Calculated properties

DFT (PBEsol) run on Rh2PdAl3 (P4/mmm, tetragonal) finished: density of states within about 0.2 eV of the Fermi energy = 0.332 states/eV per atom, shear modulus (VRH average) = 78.37 GPa, VRH Young's modulus = 207.4 GPa, elastic tensor component C11 = 304.3 GPa, elastic tensor component C12 = 125.5 GPa, elastic tensor component C13 = 170.8 GPa